First-principles data

## m-zirconia, substitutional N impurity at the O site complexed with a substitutional N impurity at the O site
HSE06 hybrid DFT results
(+4/+3) charge transition level above the VBM: 1.56 eV
(+4/+3) charge transition level below the CBM: 3.65 eV
(+3/+2) charge transition level above the VBM: 2.28 eV
(+3/+2) charge transition level below the CBM: 2.93 eV
(+2/+1) charge transition level above the VBM: 2.58 eV
(+2/+1) charge transition level below the CBM: 2.62 eV

## Hf2TiS6 (space group C2/m), S vacancy, site 4i at 0.37 0 0.98
HSE06 hybrid DFT results
remark: further charges may be stable
(+2/+1) charge transition level above the VBM: 0.69 eV
(+2/+1) charge transition level below the CBM: 0.62 eV

## scandium niobium oxide (Sc₁₁Nb₃O₂₄) (space group P1, no. 1), Nb-on-Sc antisite defect, Wyckoff position 1a (0.18, 0.36, 0.88)
r2SCAN with HSE06 band edges results
remark: further charges may be stable
(+2/+1) charge transition level above the VBM: 3.70 eV
(+1/0) charge transition level above the VBM: 4.14 eV
(+1/0) charge transition level below the CBM: 0.66 eV

## InSbS (space group C2/m, no. 12), substitutional Cl impurity at the S site
HSE06 hybrid DFT results
remark: further charges may be stable
(+1/-1) charge transition level above the VBM: 1.13 eV
(+1/-1) charge transition level below the CBM: 0.28 eV

## rock-salt PbSe (space group Fm-3m), Tl on Pb's site
r2SCAN+rVV10 with HSE06 band edges results
(0/-1) charge transition level above the VBM: 0.00 eV
(0/-1) charge transition level below the CBM: 0.72 eV

## α-alumina (space group R-3c, no. 167), substitutional Y impurity at the Al site complexed with a substitutional C impurity at the Al site
PBE0 results
remark: C_Al–Y_Al(-4) has rearranged away from the named sites; the host may rearrange around C_Al–Y_Al(-4); C_Al–Y_Al(-5) can rearrange into a lower defect; C_Al–Y_Al(-5) has rearranged away from the named sites; the host may rearrange around C_Al–Y_Al(-5); C_Al–Y_Al(-5) may not be converged
(-4/-5) charge transition level above the VBM: 7.14 eV

## zinc beryllium sulfide (ZnBe₂S₃) (space group Fdd2, no. 43), substitutional Li impurity at the Zn site
DD-RSH-CAM results
remark: further charges may be stable
(+1/-1) charge transition level above the VBM: 0.65 eV
(+1/-1) charge transition level below the CBM: 4.04 eV

## alpha-quartz silica, substitutional N impurity at the O site complexed with a substitutional C impurity at the Si site
r2SCAN meta-GGA results
remark: the host may rearrange around C_Si–N_O(+1)
(+1/0) charge transition level above the VBM: 1.14 eV

## SnTe₃O₈ (space group Ia-3, no. 206), H interstitial
r2SCAN with HSE06 band edges results
(+1/-1) charge transition level above the VBM: 3.81 eV
(+1/-1) charge transition level below the CBM: 0.84 eV

## BaZn(CO₃)F₂ (space group P6₃/m, no. 176), O vacancy
DD-RSH-CAM results
remark: further charges may be stable
(+2/0) charge transition level above the VBM: 4.82 eV
(+2/0) charge transition level below the CBM: 5.06 eV
(0/-1) charge transition level above the VBM: 8.27 eV
(0/-1) charge transition level below the CBM: 1.61 eV
(-1/-2) charge transition level above the VBM: 8.99 eV
(-1/-2) charge transition level below the CBM: 0.89 eV

## ordered CuIn₀.₅Ga₀.₅O₂ (space group P-3m1, no. 164), Cu vacancy
r2SCAN with HSE06 band edges results
(0/-1) charge transition level above the VBM: 0.11 eV
(0/-1) charge transition level below the CBM: 1.76 eV

## MgO (magnesium oxide), H interstitial complexed with a Mg vacancy
r2SCAN meta-GGA results
(0/-1) charge transition level above the VBM: 0.25 eV
(-1/-3) charge transition level above the VBM: 5.72 eV

## ordered Mg₀.₇₅Hg₀.₂₅S (space group Pmn2₁, no. 31), substitutional Co impurity at the Mg site, Wyckoff position 2a (0, 0.17, 0)
r2SCAN with HSE06 band edges results
(+2/+1) charge transition level above the VBM: 0.03 eV
(+2/+1) charge transition level below the CBM: 3.19 eV
(+1/0) charge transition level above the VBM: 0.75 eV
(+1/0) charge transition level below the CBM: 2.47 eV
(0/-1) charge transition level above the VBM: 3.15 eV
(0/-1) charge transition level below the CBM: 0.08 eV

## calcium yttrium oxide (CaY₂O₄) (space group Cmcm, no. 63), interstitial Ca
HSE06 hybrid DFT results
remark: further charges may be stable
(+2/+1) charge transition level above the VBM: 4.64 eV
(+2/+1) charge transition level below the CBM: 0.08 eV

## In₃AsP₂ (space group Cc, no. 9), P vacancy, Wyckoff position 4a (0.38, 0.42, 0.13)
DD-RSH-CAM results
remark: further charges may be stable
(+3/+1) charge transition level above the VBM: 0.10 eV
(+3/+1) charge transition level below the CBM: 1.02 eV
(+1/-1) charge transition level above the VBM: 0.89 eV
(+1/-1) charge transition level below the CBM: 0.23 eV

## K₆Si₂O₇ (space group P2₁/c, no. 14), substitutional Ba impurity at the K site, 4e site (0.29, 0.53, 0.05)
r2SCAN with HSE06 band edges results
remark: further charges may be stable
(+1/0) charge transition level above the VBM: 5.11 eV
(+1/0) charge transition level below the CBM: 0.14 eV

## M-yttrium tantalate (space group C2/c, no. 15), interstitial Y
r2SCAN with HSE06 band edges results
(+3/+2) charge transition level above the VBM: 3.71 eV
(+3/+2) charge transition level below the CBM: 2.01 eV
(+2/+1) charge transition level below the CBM: 1.59 eV

## RhSbS3 (space group Pnma), Sb vacancy
r2SCAN with HSE06 band edges results
remark: further charges may be stable
(+1/-1) charge transition level above the VBM: 0.08 eV
(+1/-1) charge transition level below the CBM: 1.16 eV
(-1/-2) charge transition level above the VBM: 0.36 eV
(-1/-2) charge transition level below the CBM: 0.89 eV
(-2/-3) charge transition level above the VBM: 0.68 eV
(-2/-3) charge transition level below the CBM: 0.56 eV

## cadmium beryllium telluride (CdBeTe₂) (space group I-42d, no. 122), Be vacancy
r2SCAN+rVV10 with HSE06 band edges results
remark: further charges may be stable
(+2/+1) charge transition level above the VBM: 0.10 eV
(+2/+1) charge transition level below the CBM: 2.63 eV
(+1/-1) charge transition level above the VBM: 0.19 eV
(+1/-1) charge transition level below the CBM: 2.54 eV
(-1/-2) charge transition level above the VBM: 0.62 eV
(-1/-2) charge transition level below the CBM: 2.11 eV

## Li₂W₂O₇ (lithium ditungstate) (space group P-1, no. 2), substitutional Zn impurity at the Li site, 2i position, fractional coordinates 0.14, 0.5, 0.77
HSE06 hybrid DFT results
remark: further charges may be stable
(+1/0) charge transition level above the VBM: 4.11 eV
(+1/0) charge transition level below the CBM: 1.01 eV

## β-Ga2O3 (space group C2/m), Be on Ga's site next to N on O's site
r2SCAN meta-GGA results
(-1/-2) charge transition level above the VBM: 2.54 eV

## monoclinic HfO2 (space group P21/c), S on O's site next to interstitial N
PBE0 results
remark: S_O–N_i(+3) can rearrange into a lower defect; S_O–N_i(+1) can rearrange into a lower defect; S_O–N_i can rearrange into a lower defect; a level of S_O–N_i may be missing
(+3/+1) charge transition level above the VBM: 2.28 eV

## Hg2GeO4 (space group Fddd), interstitial Hg
r2SCAN+rVV10 with HSE06 band edges results
remark: further charges may be stable
(+2/0) charge transition level above the VBM: 1.92 eV
(+2/0) charge transition level below the CBM: 0.37 eV

## β-germanium nitride, substitutional Cr impurity at the Ge site
r2SCAN with HSE06 band edges results
(+2/+1) charge transition level above the VBM: 0.23 eV
(+2/+1) charge transition level below the CBM: 3.47 eV
(+1/0) charge transition level above the VBM: 1.26 eV
(+1/0) charge transition level below the CBM: 2.45 eV
(0/-1) charge transition level above the VBM: 3.07 eV
(0/-1) charge transition level below the CBM: 0.63 eV

## β-silicon nitride, Al interstitial
r2SCAN with HSE06 band edges results
remark: further charges may be stable
(+3/+2) charge transition level above the VBM: 1.58 eV
(+3/+2) charge transition level below the CBM: 4.19 eV
(-2/-3) charge transition level above the VBM: 5.30 eV
(-2/-3) charge transition level below the CBM: 0.47 eV

## In₂O₃ glass, N interstitial, mean value for the sites sampled
HSE06 hybrid DFT results
remark: this method failed its lab check; a learned potential made the glass; often metastable
(+1/0) charge transition level above the VBM: 2.44 eV
(+1/0) charge transition level below the CBM: -0.34 eV
(0/-1) charge transition level above the VBM: 2.64 eV
(0/-1) charge transition level below the CBM: -0.53 eV
(-1/-2) charge transition level above the VBM: 2.88 eV
(-1/-2) charge transition level below the CBM: -0.77 eV

## stetindite (cerium(IV) silicate), substitutional Nb impurity at the Ce site
r2SCAN with HSE06 band edges results
remark: further charges may be stable
(+1/0) charge transition level above the VBM: 2.48 eV
(+1/0) charge transition level below the CBM: 0.70 eV

## RbSbS2 (space group P-1), Sb vacancy, site 2i at 0.31 0.42 0.85
HSE06 hybrid DFT results
(-1/-3) charge transition level above the VBM: 1.74 eV
(-1/-3) charge transition level below the CBM: 0.95 eV

## alpha-cuprous aluminum tetrachloride, substitutional S impurity at the Cl site
DD-RSH-CAM results
remark: further charges may be stable
(0/-1) charge transition level above the VBM: 4.27 eV
(0/-1) charge transition level below the CBM: 3.11 eV

## WOF₄ (tungsten oxytetrafluoride) (space group I4, no. 79), interstitial F
r2SCAN+rVV10 with HSE06 band edges results
(+2/+1) charge transition level above the VBM: 1.52 eV
(+2/+1) charge transition level below the CBM: 4.76 eV
(+1/0) charge transition level above the VBM: 1.66 eV
(+1/0) charge transition level below the CBM: 4.62 eV
(0/-1) charge transition level above the VBM: 3.34 eV
(0/-1) charge transition level below the CBM: 2.94 eV

## Y₄Si₂O₇S₃ (space group I4₁/amd, no. 141), substitutional N impurity at the S site, Wyckoff site 16f, x = 0.35, y = 0, z = 0
HSE06 hybrid DFT results
(0/-1) charge transition level above the VBM: 0.86 eV
(0/-1) charge transition level below the CBM: 2.67 eV

## indium gallium telluride (InGa₂Te₃) (space group C2/m, no. 12), Ga vacancy, 4i position, fractional coordinates 0.24, 0, 0.29
HSE06 hybrid DFT results
remark: further charges may be stable
(0/-1) charge transition level above the VBM: 0.05 eV
(0/-1) charge transition level below the CBM: 1.56 eV
(-1/-3) charge transition level above the VBM: 1.49 eV
(-1/-3) charge transition level below the CBM: 0.13 eV